With r2SCAN meta-GGA, we obtain for AuMg₈Pd₂ (No. 12) a colour parameter L* of 90, a CIELAB a* of -1, a color parameter b* of 4 and a chroma C* of 4.
With r2SCAN meta-GGA, we obtain for TiVGeC (P63mc) an ε″ (interband, 0.5 eV) of 25, an ε″ (interband, 0.75 eV) of 42, an ε″ (interband, 1 eV) of 48, an ε″ (interband, 1.25 eV) of 23, an ε″ (interband, 1.5 eV) of 16 and an ε″ (interband, 2 eV) of 17.